Simulation summary

Formula, Space group, Method, Remark, Magnetic moment per formula unit [μB]
Hg3 S2 Se1, "C2, No. 5", r2SCAN+rVV10, -, 0.00
Ga1 Si3, "Pmna, No. 53", r2SCAN, -, 0.00
Ag1 F6 Mn1 Na1, "P42nm, No. 102", PBE+U, another spin order may be lower, 3.00
Fe1 Ga3 Ni12, "P4/mmm, No. 123", r2SCAN, -, 8.23
Ge1 In1 O3, "P-31m, No. 162", r2SCAN, -, 0.00
Mn4Cr3Ru, Pmmm, AM05, doubtful; another spin order may be lower, 2.00
Ag1 In5 Te8, "C2, No. 5", r2SCAN+rVV10, -, 0.00
Hf1 Se2 Si1 Ti1, "P4/nmm, No. 129", r2SCAN, the magnetic order is undecided, 0.00
Li1 P1 S4, "C2/m, No. 12", r2SCAN+rVV10, -, 0.00
C3 S2, "Cmce, No. 64", r2SCAN+rVV10, -, 0.00
CsCuSiTe2S, C2221, PBEsol, -, 0.00
Ac1 O4 Ta1, "P2/c, No. 13", r2SCAN, -, 0.00